Simulation summary

crystal, space group, functional, result
Y2Ni4Ge3Si, P-4m2, DFT-r2SCAN, mean Bader basin volume (Y) 14.7 Å³; mean Bader basin volume (Ni) 14.5 Å³; mean Bader basin volume (Ge) 17.4 Å³; mean Bader basin volume (Si) 15.1 Å³
KTlHfTe3, P2_1/m, r2SCAN+rVV10, mean Bader basin volume (K) 22.5 Å³; mean Bader basin volume (Tl) 31.1 Å³; mean Bader basin volume (Hf) 15.5 Å³; mean Bader basin volume (Te) 44.1 Å³
V3ZnC, Cmcm, DFT-r2SCAN, mean Bader basin volume (V) 10.8 Å³; mean Bader basin volume (Zn) 16.4 Å³; mean Bader basin volume (C) 10.8 Å³
ScNi2P2, I4/mmm, DFT-r2SCAN, mean Bader basin volume (Sc) 10.5 Å³; mean Bader basin volume (Ni) 11.2 Å³; mean Bader basin volume (P) 15.8 Å³
LaMg2InGe, I4mm, DFT-r2SCAN, mean Bader basin volume (La) 26.1 Å³; mean Bader basin volume (Mg) 7.7 Å³; mean Bader basin volume (In) 42.3 Å³; mean Bader basin volume (Ge) 38.3 Å³
monoclinic zinc metasilicate pyroxene, -, DFT-r2SCAN, mean Bader basin volume (Zn) 9.8 Å³; mean Bader basin volume (Si) 2.8 Å³; mean Bader basin volume (O) 14.3 Å³
Mg7In5, C2/m, DFT-r2SCAN, mean Bader basin volume (Mg) 10.0 Å³; mean Bader basin volume (In) 41.4 Å³
CdP3, Pmmn, DFT-r2SCAN, mean Bader basin volume (Cd) 21.1 Å³; mean Bader basin volume (P) 21.3 Å³
Y3Co6Ge5, Pmmn, DFT-r2SCAN, mean Bader basin volume (Y) 14.7 Å³; mean Bader basin volume (Co) 14.1 Å³; mean Bader basin volume (Ge) 19.0 Å³
YPtCuIn, F-43m, DFT-r2SCAN, mean Bader basin volume (Y) 14.1 Å³; mean Bader basin volume (Pt) 25.3 Å³; mean Bader basin volume (Cu) 16.7 Å³; mean Bader basin volume (In) 19.0 Å³
Ce2PaO6, P-3m1, DFT-r2SCAN, mean Bader basin volume (Ce) 15.9 Å³; mean Bader basin volume (Pa) 14.9 Å³; mean Bader basin volume (O) 12.8 Å³
BaCu2MnBr8, C2/m, r2SCAN+U+rVV10, mean Bader basin volume (Ba) 28.8 Å³; mean Bader basin volume (Cu) 14.5 Å³; mean Bader basin volume (Mn) 11.8 Å³; mean Bader basin volume (Br) 35.7 Å³
Ag5Se, P-62m, DFT-r2SCAN, mean Bader basin volume (Ag) 17.5 Å³; mean Bader basin volume (Se) 21.0 Å³
BaSrPdAu, F-43m, DFT-r2SCAN, mean Bader basin volume (Ba) 26.1 Å³; mean Bader basin volume (Sr) 20.1 Å³; mean Bader basin volume (Pd) 33.4 Å³; mean Bader basin volume (Au) 34.5 Å³
La2IrGa2, C2/m, DFT-r2SCAN, mean Bader basin volume (La) 24.1 Å³; mean Bader basin volume (Ir) 26.8 Å³; mean Bader basin volume (Ga) 22.7 Å³
Li3CaVN3, R-3, DFT-r2SCAN, mean Bader basin volume (Li) 3.1 Å³; mean Bader basin volume (Ca) 12.9 Å³; mean Bader basin volume (V) 10.3 Å³; mean Bader basin volume (N) 19.2 Å³
ZrNb3Ru4, Pmmm, DFT-r2SCAN, mean Bader basin volume (Zr) 12.6 Å³; mean Bader basin volume (Nb) 13.6 Å³; mean Bader basin volume (Ru) 19.1 Å³
C4H10Cl4HfSe2, P2_1, r2SCAN+rVV10, mean Bader basin volume (Hf) 12.2 Å³; mean Bader basin volume (C) 10.4 Å³; mean Bader basin volume (H) 6.3 Å³; mean Bader basin volume (Se) 26.0 Å³; mean Bader basin volume (Cl) 33.3 Å³
Sc2TiNi2, P4/mbm, DFT-r2SCAN, mean Bader basin volume (Sc) 11.9 Å³; mean Bader basin volume (Ti) 16.1 Å³; mean Bader basin volume (Ni) 21.8 Å³
C11H10BrF3N2O3S, P-1, r2SCAN+rVV10, mean Bader basin volume (C) 10.0 Å³; mean Bader basin volume (H) 6.0 Å³; mean Bader basin volume (O) 18.2 Å³; mean Bader basin volume (N) 12.3 Å³; mean Bader basin volume (S) 4.8 Å³; mean Bader basin volume (Br) 30.9 Å³
RbTl3U2Se6, C2/m, r2SCAN+rVV10, mean Bader basin volume (Rb) 27.1 Å³; mean Bader basin volume (Tl) 32.9 Å³; mean Bader basin volume (U) 21.5 Å³; mean Bader basin volume (Se) 34.6 Å³
Cr3VTe8, P-1, r2SCAN+rVV10, mean Bader basin volume (Cr) 11.8 Å³; mean Bader basin volume (V) 11.3 Å³; mean Bader basin volume (Te) 34.1 Å³
Nd3AlC, Pm-3m, DFT-r2SCAN, mean Bader basin volume (Nd) 23.5 Å³; mean Bader basin volume (Al) 44.4 Å³; mean Bader basin volume (C) 17.9 Å³
Sn3Sb8, R-3m, r2SCAN+rVV10, mean Bader basin volume (Sn) 26.4 Å³; mean Bader basin volume (Sb) 30.9 Å³